DFT results

Formula, Symmetry, Functional, Remark, Result
TiMoGe2, P-6m2, PBE, -, unit cell volume (4 atoms) 64.53 Å³; volume per atom 16.13 Å³
AgNi2SbO4, P4/nmm, PBE+U, -, unit cell volume (Z = 2) 251.4 Å³; volume per atom 15.71 Å³
Y3C, C2/m, r²SCAN+D4, -, unit cell volume (Z = 4) 413.1 Å³
AlMo, R-3m, PET-OMat-S (machine-learned potential), -, "unit cell volume (hexagonal axes, 6 atoms) 93.75 Å³"
Y2PdInSn4, P4/mmm, PET-OMat-S (machine-learned potential), -, unit cell volume (Z = 1) 192.9 Å³
Cu3Ti-type Cu3Sn, -, MACE-MPA-0 (machine-learned potential), -, unit cell volume 115.4 Å³; number of atoms in the cell 8
CsZnP, P63/mmc, r²SCAN+rVV10, -, unit cell volume 166.4 Å³; number of atoms in the cell 6; volume per atom 27.73 Å³
Fe5IrSi2, P-4m2, r²SCAN, -, unit cell volume 93.20 Å³; number of atoms in the cell 8
Ti6Co5Ir, Immm, HSE06, -, unit cell volume (Z = 2) 334.6 Å³
fcc iron, -, r²SCAN, not the ground state; doubtful, unit cell volume 48.53 Å³; number of atoms in the cell 4
CoRh6Pt, P4/mmm, PBEsol, -, unit cell volume 107.0 Å³; number of formula units Z 1
Ba2BiNbO6, I4/m, optB88-vdW, -, unit cell volume (Z = 2) 323.1 Å³
Hf2Pd3PtAu2, C222, r²SCAN, -, unit cell volume (16 atoms) 264.4 Å³
Hf2Ge, I4/mcm, PBEsol, -, unit cell volume 225.4 Å³; number of formula units Z 4; volume per atom 18.78 Å³
Sn2SSe, Pmn21, LDA, -, unit cell volume 194.7 Å³; number of formula units Z 2
Ga4PAs3, P-43m, LDA, -, unit cell volume 170.7 Å³; number of formula units Z 1
CaMgS2, Cmcm, SevenNet-0+D3(BJ) (machine-learned potential), -, unit cell volume 346.0 Å³; number of atoms in the cell 16; volume per atom 21.62 Å³
Ti3AlH, Pm-3m, r²SCAN, -, unit cell volume 67.40 Å³; number of atoms in the cell 5
Sr2BiH, P4/mmm, PBEsol, -, unit cell volume (4 atoms) 121.6 Å³
LaAuSb2, P4/nmm, r²SCAN+rVV10, -, unit cell volume 208.5 Å³; number of formula units Z 2; volume per atom 26.06 Å³
C11H11N3O, P21, r²SCAN+rVV10, -, unit cell volume (52 atoms) 473.2 Å³
Au2SnSb2, R-3m, PBEsol, -, "unit cell volume (hexagonal axes, Z = 3) 352.2 Å³"
LaPdSn2, Cmcm, r²SCAN, -, unit cell volume 405.9 Å³; number of atoms in the cell 16
orthorhombic ruthenium diboride, -, LDA, -, unit cell volume (6 atoms) 52.38 Å³; volume per atom 8.730 Å³